ZrHf2Ca3N6 in C2/m / PET-MAD-S 1.6 (machine-learned potential) / cell volume 312.2 Å³ / number of formula units Z 2
Sn2Mg3Li in Pn-3m / DFT-PBE / unit cell volume (12 atoms) 310.3 Å³ / volume per atom 25.86 Å³
mercuric chromate in Pmn21 / r2SCAN+U / unit cell volume (Z = 2) 176.2 Å³
BiNaSe2 in R-3m / PET-OMat-S (machine-learned potential) / volume of the conventional unit cell (hexagonal axes, 12 atoms) 331.1 Å³
La2Ni3 in Cmce / DFT (r2SCAN) / volume of the conventional unit cell (20 atoms) 379.0 Å³
titanium aluminide in P4/nmm / vdW-DF-cx / unit cell volume (4 atoms) 65.49 Å³
GaCa3 in Fm-3m / MACE-MPA-0 (machine-learned potential) / unit cell volume 484.8 Å³ / number of formula units Z 4 / volume per atom 30.30 Å³
Al3Rh2 in I4/mmm / DFT-PBEsol / unit cell volume 136.6 Å³ / number of atoms in the cell 10
BiPd6Pb in P4/mmm / DFT (r2SCAN) / volume of the conventional unit cell (8 atoms) 136.4 Å³ / volume per atom 17.05 Å³
GaAlTi2O6 in R3 / DFT-PBEsol / unit cell volume (hexagonal axes) 294.7 Å³ / number of formula units Z 3 / volume per atom 9.823 Å³
CaCu3Sn4O12 in Im-3 / DFT-PBE / cell volume 469.8 Å³ / number of atoms in the cell 40
Pb3Se2Te in P2/m / DFT (r2SCAN) / unit cell volume (Z = 2) 375.7 Å³
ScAs3S6 in R3m / r2SCAN+D3(BJ) / cell volume (hexagonal axes, 30 atoms) 611.3 Å³ / volume per atom 20.38 Å³
SrAgPtSi2 in I-4m2 / SevenNet-l3i5 (machine-learned potential) / cell volume V (10 atoms) 192.3 Å³ / volume per atom 19.23 Å³
InF3 in R-3c / rVV10 / conventional cell volume (hexagonal axes, 24 atoms) 350.4 Å³
Nb2CSb MAX phase in P63/mmc / DFT (r2SCAN) / unit-cell volume (8 atoms) 127.7 Å³ / volume per atom 15.97 Å³